First-principles data

compound; symmetry; method; result
Ta3B4; Immm, #71; DFT-r2SCAN; "unit-cell volume 144.2 Å³; number of formula units Z 2"
MnInO(AsO4); C2/c; r²SCAN+U+rVV10; "unit cell volume (64 atoms) 831.4 Å³; volume per atom 12.99 Å³"